Calculated properties

crystal & symmetry & case & functional & vdW-corrected r2SCAN phonon thermal conductivity κph in the direction of best heat conduction at 300 K [W/mK] & r2SCAN-BTE orientationally averaged lattice thermal conductivity at 300 K in the isotopically pure limit [W/mK] & 4-phonon to total scattering rate ratio for heat-carrying modes (phonon BTE, r2SCAN, 300 K) [%] & Λ at κ_cum/κL = 0.5 (r2SCAN phonon BTE, 300 K) [nm] \\
\hline
ZrSnSe2S2 & P-3m1, no. 164 & temperature: 300 & r²SCAN+rVV10 & 11.8 & 8.41 & 6 & 55.4 \\